Simulation summary

Crystal  Space group  Functional  Result
monoclinic Sc4NiRh  C2/c  r2SCAN  plasma energy 2.19 eV; r.m.s. Fermi speed 2.02 ×10⁵ m/s; ρλ 22.8 ×10⁻¹⁶ Ω m²; lowest plasma frequency ωp 1.58 eV; largest principal value of ωp 2.75 eV; product of resistivity and electron mean free path along the most favourable axis 15.6 ×10⁻¹⁶ Ω m²
orthorhombic Rh2VSi  Cmcm  r2SCAN  plasma energy 2.67 eV; r.m.s. Fermi speed 2.26 ×10⁵ m/s; ρλ 19.1 ×10⁻¹⁶ Ω m²; lowest plasma frequency ωp 1.75 eV; largest principal value of ωp 3.85 eV; product of resistivity and electron mean free path along the most favourable axis 9.80 ×10⁻¹⁶ Ω m²
cubic Y2NiIr  Fm-3m  r2SCAN  plasma energy 5.43 eV; r.m.s. Fermi speed 6.37 ×10⁵ m/s; ρλ 10.9 ×10⁻¹⁶ Ω m²
monoclinic La8Co3Ir  Cm  r2SCAN  plasma energy 2.14 eV; r.m.s. Fermi speed 2.91 ×10⁵ m/s; ρλ 33.1 ×10⁻¹⁶ Ω m²; lowest plasma frequency ωp 1.66 eV; largest principal value of ωp 2.49 eV; product of resistivity and electron mean free path along the most favourable axis 25.7 ×10⁻¹⁶ Ω m²
orthorhombic RuPd3As2  Ibam  r2SCAN  plasma energy 2.34 eV; r.m.s. Fermi speed 5.11 ×10⁵ m/s; ρλ 47.9 ×10⁻¹⁶ Ω m²; lowest plasma frequency ωp 2.12 eV; largest principal value of ωp 2.50 eV; product of resistivity and electron mean free path along the most favourable axis 43.2 ×10⁻¹⁶ Ω m²
orthorhombic Sc2Ge  Pnma  r2SCAN  plasma energy 1.68 eV; r.m.s. Fermi speed 2.36 ×10⁵ m/s; ρλ 44.3 ×10⁻¹⁶ Ω m²; lowest plasma frequency ωp 1.14 eV; largest principal value of ωp 2.01 eV; product of resistivity and electron mean free path along the most favourable axis 31.3 ×10⁻¹⁶ Ω m²
monoclinic Ag5AuTe3  C2/c  r2SCAN  plasma energy 0.85 eV; r.m.s. Fermi speed 3.92 ×10⁵ m/s; ρλ 279 ×10⁻¹⁶ Ω m²; lowest plasma frequency ωp 0.77 eV; largest principal value of ωp 0.93 eV; product of resistivity and electron mean free path along the most favourable axis 247 ×10⁻¹⁶ Ω m²
orthorhombic La2C  Cmce  r²SCAN+rVV10  plasma energy 3.24 eV; r.m.s. Fermi speed 4.35 ×10⁵ m/s; ρλ 21.1 ×10⁻¹⁶ Ω m²; lowest plasma frequency ωp 2.51 eV; largest principal value of ωp 3.57 eV; product of resistivity and electron mean free path along the most favourable axis 17.2 ×10⁻¹⁶ Ω m²